Simulation summary

At the HSE06 (on a learned potential's structures, which DFT didn't relax again where its forces were small, with any size correction from that potential's own relaxations, and in HSE06's lattice) level, orthorhombic GaLaO3 shows a 3D migration barrier of interstitial H (HSE06) of 0.466 eV.